Computed values

- Mg(ClO3)2·2H2O (#14): r2SCAN+rVV10 bulk modulus divided by modulus of rigidity 1.70, speed of sound (longitudinal) 4.42 km s⁻¹, transverse acoustic velocity 2.54 km s⁻¹, mean sound speed 2.82 km s⁻¹, Debye characteristic temperature 381 K, lower limit of lattice thermal conductivity 1.1 W/(m K)
- Ag2GePd6 (#189): r2SCAN imaginary part of the interband dielectric function at 3 eV 10, imaginary part of the interband dielectric function at 5 eV 5.0
- PrGdH2Br4 (P-6m2): r2SCAN+rVV10 in-plane (ab) hole effective mass 2.3 mₑ, hole effective mass along c 2.6 mₑ
- BaMn4Se8 (#166): r2SCAN+rVV10 NN Mn–Se separation 2.52 Å, NN Ba–Se separation 3.23 Å
- As2Rb3Tl3 (#63): r2SCAN+rVV10 perceptual lightness L* 65, CIELAB a* 1, color parameter b* -6, colour coordinate C* (CIELAB) 7
- CeCu2In (Fm-3m): r2SCAN (remark: the magnetic order is undecided) largest atom-resolved magnetic moment 0.79 Bohr magnetons, magnetic polarization J 0.13 T, absolute DOS spin polarization at E_F 63 %, magnetic energy difference ΔE = E_other − E_FM (lowest-energy other order) 0.0 meV per magnetic atom; vs experiment: ordered moment = 0.1 μB (for Ce)
- Li4PTe (#2): r2SCAN shifted to the HSE06 gap theoretical absorption onset energy minus bandgap 0.09 eV, direct absorption onset at α = 10 μm⁻¹ 2.60 eV, linear absorption coefficient (direct transitions, 589 nm) 0.00 per μm, ideal PCE at 0.5 μm absorber thickness (direct transitions only) 13.1 %
- Tl2O (R-3m): B3LYP (remark: it relaxed far from the starting structure) theoretical band gap 2.2 eV
- Be2P2Sr (#164): HSE06 theoretical band gap 1.3 eV
- Al3As2Ga2P3 (#44), P = 1 GPa: HSE06 theoretical E_g (direct) 2.230 eV
- AgAuAl (P-6m2): r2SCAN width of the hyperbolic frequency range 0.00 eV, mean interband ε″ (800–2500 nm) 34
- BiRh2Y (#123): r2SCAN crystallographic density D_x 10.8 g/cc